Calculated properties

DFT-r2SCAN run on SrAuZn2Si in I4mm, No. 107 finished: ε2^inter(3 eV) = 15, ε2^inter(5 eV) = 6.3
DFT-r2SCAN run on Sc10RuZn3 in P63/mmc, No. 194 finished: site-resolved magnetic moment (Ru) = -0.08 μ_B
DFT-PBEsol run on W2MoCo2Ni7 in C2/m, -4.5% biaxial strain in the (010) plane finished: density of states within about 0.4 eV of the Fermi energy = 1.001 states/eV per atom, E_strained − E_unstrained = 52.66 meV atom⁻¹, mean biaxial stress (tension positive) = -10.55 GPa
r²SCAN+rVV10 run on BaPdTe in P63/mmc finished: hull distance = 48 meV atom⁻¹, cohesive energy = 4.42 eV atom⁻¹, crystal density = 7.13 g/cm^3, energy of formation including the spin-orbit interaction = -1.351 eV atom⁻¹
AM05 run on Mg2AuGaSe4 in I-42m, at 2 GPa finished: calculated energy gap = 1.02 eV
DFT-r2SCAN run on ZrCu2Zn3 in P6/mmm, No. 191 finished: ε2^inter(3 eV) = 11, ε2^inter(5 eV) = 11
DFT (LDA) run on BeAg2GeTe4 in I-42m, No. 121 finished: density of states within about 0.4 eV of the Fermi energy = 0.354 states/eV per atom
EAM (force field) run on Ti3Co6Ni2Pt in C2/m, No. 12 finished: cell volume per atom = 12.8 Å3/atom
DD-RSH-CAM run on Zn4SeS3 in P-43m, No. 215, Se-on-Zn antisite finished: ZPL for capture of a valence-band hole (initial charge state -1) = 2.53 eV, lattice reorganization energy λ (h⁺ capture, initial q = -1) = 1.41 eV, mean phonon energy ħω for hole capture at q = -1 = 17 meV, lower limit of the Huang-Rhys parameter for hole capture at q = -1 = 84.9, crossing-point barrier for nonradiative multiphonon hole capture by the center in charge state -1 = 0.23 eV, peak emission energy Eem for hole capture at charge -1 (if radiative) = 1.13 eV
DFT-PBEsol run on BaTeF6 in C2/m, No. 12 finished: softest optical mode frequency at q = 0 (negative if unstable) = 19.83 1/cm, average high-frequency dielectric constant = 2.155, directionally averaged long-wavelength refractive index = 1.468
DFT-r2SCAN run on BeThO3 in Pm-3m, No. 221 finished: cell volume per atom = 9.7 Å3/atom
r²SCAN+rVV10 with HSE06 band edges run on Fm-3m MgS(100) covered by F-43m SiC(110) finished: valence band lineup (film measured from the substrate) = -0.13 eV, conduction band lineup (film measured from the substrate) = -1.74 eV
r²SCAN+U run on ZnFeGe2O6 in C2/c finished: Zn 3d electron count per atom (filled states) = 9.9, occupied Zn 3d band center relative to the valence band maximum = -6.01 eV, Fe 3d electron count per atom (filled states) = 6.2, occupied Fe 3d band center relative to the valence band maximum = -3.37 eV, Ge 4s electron count per atom (filled states) = 0.5, occupied Ge 4s band center relative to the valence band maximum = -9.53 eV
DFT-HSE06 run on C26H46Si2 in P-1, No. 2 finished: calculated energy gap = 6.25 eV
r²SCAN+rVV10 run on C17H10AgF5N4O2 in P-1, No. 2 finished: electron effective mass m* = 3.50 m_0
r²SCAN and r²SCAN+rVV10 run on Sr2AuBi in Fm-3m finished: optical permittivity ε_opt = 21.9, ionic permittivity = 10.6, refr. index = 4.68, linear birefringence = 0.000, below-bandgap Fresnel reflectance = 0.420, electronic polarizability αe = 25.8 Å³ per formula unit